rhombohedral ordered Hg0.5Zn0.5Se (R3m, No. 160) was studied in DFT-PBE, where its theoretical band gap equals 0.00 eV.
trigonal Ti4Mo2CN (P-3m1, No. 164) was studied in DFT (r2SCAN), where its mass density equals 6.406 g cm⁻³, its average nearest-neighbor distance equals 2.284 Å, its a equals 2.929 Å, its c-axis lattice parameter equals 14.28 Å and its Mo-site bond length averaged over the 12 nearest neighbours equals 2.914 Å.